Simulation summary

formula, symmetry, functional, result
Ca2RhPdN, "P4/mmm, No. 123", r²SCAN, mean Bader charge (Ca) 1.40 e; mean Bader charge (Rh) -0.21 e; mean Bader charge (Pd) -1.23 e; mean Bader charge (N) -1.36 e
CaCd3O4, "Pm-3m, No. 221", r²SCAN, mean Bader charge (Ca) 1.56 e; mean Bader charge (Cd) 1.23 e; mean Bader charge (O) -1.31 e
ScMnC2, "P63/mmc, No. 194", r²SCAN, mean Bader charge (Sc) 1.70 e; mean Bader charge (Mn) 0.92 e; mean Bader charge (C) -1.31 e
Ba2PdIn7, P-4m2, r²SCAN, mean Bader charge (Ba) 1.27 e; mean Bader charge (Pd) -0.79 e; mean Bader charge (In) -0.25 e
Sc5Rh4Pd, P4/mmm, r²SCAN, mean Bader charge (Sc) 1.58 e; mean Bader charge (Rh) -1.60 e; mean Bader charge (Pd) -1.48 e
RuRh6Pt5, Immm, r²SCAN, mean Bader charge (Ru) 0.37 e; mean Bader charge (Rh) 0.14 e; mean Bader charge (Pt) -0.24 e
C16H14Ag2CuN6, C2/c, r2SCAN+rVV10, mean Bader charge (Cu) 1.21 e; mean Bader charge (Ag) 0.46 e; mean Bader charge (C) 0.33 e; mean Bader charge (N) -1.40 e; mean Bader charge (H) 0.07 e
Tb5Br8, C2/m, r2SCAN+rVV10, mean Bader charge (Tb) 1.20 e; mean Bader charge (Br) -0.75 e